Computed values

[DFT (PBEsol)] CaBiSe3 (C2/m, No. 12), at the lattice parameters of BaBiSe3: min. optical phonon freq. at Γ (imag. as negative) = -37.11 cm-1
[DFT (PBEsol)] Pb3SSe2 (P-3m1, No. 164): min. optical phonon freq. at Γ (imag. as negative) = 46.46 cm-1, lattice thermal conductivity (κ_xx + κ_yy + κ_zz)/3 at room temperature = 1.470 W m⁻¹ K⁻¹, lattice thermal conductivity κ_⊥ (normal to c) at room temperature = 1.419 W m⁻¹ K⁻¹, κ_L along the c axis at room temperature = 1.573 W m⁻¹ K⁻¹, orientation-averaged phonon thermal conductivity at room temperature for isotopically pure material = 1.474 W m⁻¹ K⁻¹
[HSE06 hybrid DFT] YNi2Si2 (I4/mmm), -2% biaxial strain in the (110) plane: min. optical phonon freq. at Γ (imag. as negative) = 109.6 cm-1
[r2SCAN meta-GGA] Na2TeBr4I2 (C2/m, No. 12): min. optical phonon freq. at Γ (imag. as negative) = 28.86 cm-1, direction-averaged optical dielectric constant = 4.388, long-wavelength refractive index n_∞ averaged over polarisation directions = 2.095
[SevenNet-0 (machine-learned potential)] AgCuAsO4 (I-4, No. 82): min. optical phonon freq. at Γ (imag. as negative) = 20.49 cm-1
[PBEsol+D3] Cs3Ag3P2 (R-3m, No. 166): min. optical phonon freq. at Γ (imag. as negative) = 47.56 cm-1
[r²SCAN+D3(BJ)] 3R-niobium diselenide, under biaxial strain of -1% in the (0001) plane: min. optical phonon freq. at Γ (imag. as negative) = 136.3 cm-1
[HSE06 hybrid DFT] cubic CsO4Cl: min. optical phonon freq. at Γ (imag. as negative) = 29.15 cm-1